{"compound": "KTlSiTe2Se", "space_group": "C2/m", "method": "r2SCAN+rVV10", "field gradient Vzz (Si) [×10²¹ V/m²]": -1.72, "field gradient's asymmetry (Si)": 0.88, "field gradient Vzz (Se) [×10²¹ V/m²]": 24.6, "field gradient's asymmetry (Se)": 0.05}
{"compound": "monoclinic calcium yttrium niobium oxide Ca₂YNbO₆", "space_group": "P2₁/c, #14", "method": "MPB, on r2SCAN with the gap of HSE06", "shortest wavelength at which a waveguide's dispersion is anomalous [nm]": 624}
{"compound": "orthorhombic tin telluride Sn₂Te₃(102)", "space_group": "Pnma, #62", "system": "outermost layer Sn, subsurface Te", "method": "r2SCAN+rVV10", "tensile surface stress averaged over directions [N/m]": 0.6}
{"compound": "Zr4PdGa", "space_group": "I422", "method": "r²SCAN", "permittivity at 633 nm (ε1)": -7.2, "permittivity at 633 nm (ε2)": 17}
{"compound": "hexagonal titanium telluride Ti₂Te", "space_group": "P6₃/mmc, #194", "system": "same cell size and shape as Pt₂Te", "method": "PBEsol", "lowest optical phonon at the zone centre (negative if imaginary) [cm⁻¹]": -68.97}
{"compound": "cubic Ba₃SnO (110)/tetragonal PdS (110) stack", "method": "r2SCAN+rVV10 with HSE06 band edges", "remark": "this method failed a lab check: a barrier's change between two metals on one substrate", "electron barrier [eV]": -0.13, "hole barrier [eV]": 1.01}
{"compound": "KNi2Se3", "space_group": "R-3m", "method": "HSE06", "computed least direct gap [eV]": 1.06, "computed band gap with spin-orbit coupling [eV]": 0.97}
{"compound": "tetragonal Al-Pd-Cu compound AlPd₂Cu", "space_group": "P4/mmm, #123", "method": "LDA", "elastic Debye temperature [K]": 417.2}